Within r2SCAN, SrNaB12 in Fm-3m, cubic is found to have a mean Bader charge on sodium atoms of 0.89 e, a mean Bader charge on strontium atoms of 1.55 e and a mean Bader charge on boron atoms of -0.20 e. VZrAt6 in P-31m, trigonal was studied in r²SCAN+rVV10, where its mean Bader charge on zirconium atoms equals 1.84 e, its mean Bader charge on vanadium atoms equals 1.11 e and its mean Bader charge on astatine atoms equals -0.49 e. Mg2AuZn6 in C2/m was studied in r2SCAN, where its mean Bader charge on magnesium atoms equals 1.55 e, its mean Bader charge on gold atoms equals -2.12 e and its mean Bader charge on zinc atoms equals -0.17 e. Within r²SCAN+U, Sr2CoFeO6 in Cmmm is found to have a mean Bader charge on strontium atoms of 1.64 e, a mean Bader charge on cobalt atoms of 1.76 e, a mean Bader charge on iron atoms of 1.96 e and a mean Bader charge on oxygen atoms of -1.16 e. Within r2SCAN, BiAgSeF2 in Cmcm, orthorhombic is found to have a mean Bader charge on silver atoms of 0.31 e, a mean Bader charge on bismuth atoms of 1.89 e, a mean Bader charge on selenium atoms of -0.62 e and a mean Bader charge on fluorine atoms of -0.79 e. Within r²SCAN+rVV10, HgAg2IBr3 in Cm, monoclinic is found to have a mean Bader charge on silver atoms of 0.49 e, a mean Bader charge on mercury atoms of 0.64 e, a mean Bader charge on iodine atoms of -0.19 e and a mean Bader charge on bromine atoms of -0.48 e. pyrochlore Ni2Hg2OF6 was studied in r²SCAN+U, where its mean Bader charge on mercury atoms equals 1.22 e, its mean Bader charge on nickel atoms equals 1.50 e, its mean Bader charge on oxygen atoms equals -0.94 e and its mean Bader charge on fluorine atoms equals -0.75 e. Within r2SCAN, Ga7Ni4Ca3 in C2/m, monoclinic is found to have a mean Bader charge on calcium atoms of 1.34 e, a mean Bader charge on nickel atoms of -0.69 e and a mean Bader charge on gallium atoms of -0.18 e.